DFT results

Al<sub>3</sub>TcZr<sub>2</sub> (P6<sub>3</sub>/mmc) by DFT-r2SCAN -> unit-cell volume 208.7 Å³, number of atoms in the cell 12